Calculated properties

Crystal & Symmetry & Case & Theory & Electronic specific heat coefficient [mJ/(mol K²)] \\
\hline
Re$_3$TaTi & No. 42 & - & PBEsol+DMFT & 7.565 \\
layered perovskite O$_4$Sr$_2$V & - & +2.4% biaxial (100) strain at constant perpendicular cell length & PBEsol+DMFT & 35.434 \\
Ti2AgAu & Pmm2 & 1 + 1 superlattice & PBEsol+DMFT & 30.540 \\
NiTa$_3$W$_2$ & No. 123 & - & PBEsol+DMFT & 12.900 \\